First-principles data

When orthorhombic TiW<sub>3</sub>CN<sub>3</sub> [Pmm2] is calculated with DFT (LDA), the formation energy is -1.0 eV per atom.
We ran DFT-r2SCAN on V2Rh9Al [P4/mmm] and found that its formation energy is -0.5 eV per atom.
We ran r2SCAN+rVV10 on hexagonal Ti<sub>2</sub>RuO<sub>7</sub> [P6<sub>3</sub>/mmc] and found that its formation energy is -2.1 eV per atom.
We ran DFT-HSE06 on orthorhombic La<sub>2</sub>TiO<sub>5</sub> and found that its formation energy is -3.5 eV per atom.
We ran DFT-r2SCAN on trigonal Sc<sub>15</sub>IrC<sub>8</sub> [P3m1] and found that its formation energy is -0.5 eV per atom.
When TbNi9In2 [P4/mbm] is calculated with DFT-r2SCAN, the formation energy is -0.2 eV per atom.
We ran WC on monoclinic Hf<sub>2</sub>Ti<sub>2</sub>C<sub>3</sub> [C2/m] (remark: doubtful: it includes the strain energy of another functional's geometry) and found that its formation energy is -0.9 eV per atom.
When tetragonal PbGeSe<sub>2</sub> [P4/nmm] is calculated with PBEsol+SOC (remark: doubtful: it includes the strain energy of another functional's geometry), the formation energy is -0.3 eV per atom.
When monoclinic Ti<sub>4</sub>C [C2/m] is calculated with DFT-r2SCAN, the formation energy is -0.4 eV per atom.
We ran DFT-r2SCAN on orthorhombic Nb<sub>5</sub>MoGeSb [Pmm2] and found that its formation energy is -0.3 eV per atom.
We ran DFT-HSE06 on trigonal In<sub>3</sub>NAs<sub>2</sub> [P3m1] (remark: doubtful: it includes the strain energy of another functional's geometry) and found that its formation energy is 0.0 eV per atom.
We ran MS2 on spinel CdIn2O4 [Fd-3m] and found that its formation energy is -1.5 eV per atom.
We ran DFT-r2SCAN on triclinic CuCdHgAs<sub>2</sub>O<sub>8</sub> [P1] and found that its formation energy is -1.2 eV per atom.
We ran HSE06+D3 on Ga2Te5 [I4/m] and found that its formation energy is -0.3 eV per atom.
When tetragonal Sr-122 [I4/mmm] is calculated with optB88-vdW, the formation energy is -0.6 eV per atom.
We ran DFT-PBEsol on monoclinic Hg<sub>2</sub>GaBi<sub>5</sub> [Cm] and found that its formation energy is 0.1 eV per atom.
We ran r2SCAN+U on ZrVO4 [P21/c] and found that its formation energy is -3.1 eV per atom.
We ran DFT-HSE06 on La11YIn20O48 [F222] and found that its formation energy is -2.3 eV per atom.
When rhombohedral Au<sub>6</sub>GaSn [R-3] is calculated with DFT-r2SCAN, the formation energy is 0.0 eV per atom.
When monoclinic Y<sub>5</sub>C<sub>3</sub>P [Cm] is calculated with DFT-r2SCAN, the formation energy is -0.6 eV per atom.
When Na2TbPuTe4 [P2/m] is calculated with r2SCAN+rVV10, the formation energy is -1.5 eV per atom.
We ran RPA on orthorhombic Pd<sub>2</sub>Al [Pnma] (at the r2SCAN geometry) and found that its formation energy is -0.8 eV per atom.
We ran DFT-r2SCAN on Ba8PdAu2Zn [P2/m] and found that its formation energy is -0.4 eV per atom.
When monoclinic Sr<sub>8</sub>Pd<sub>2</sub>In [C2/m] is calculated with DFT-r2SCAN, the formation energy is -0.3 eV per atom.